Simulation summary

formula; symmetry; functional; result
Ni17Cd6Sn3; P-3; r²SCAN; unit cell volume (Z = 1) 358.8 Å³
KLiTa2O6; Amm2; SevenNet-0 (machine-learned potential); "unit cell volume 257.6 Å³; number of atoms in the cell 20"
MnAu2Sn3; R3m; r²SCAN; unit cell volume (hexagonal axes, Z = 3) 420.5 Å³
WSi3C4; Fmm2; MACE-MPA-0 (machine-learned potential); unit cell volume (Z = 4) 366.0 Å³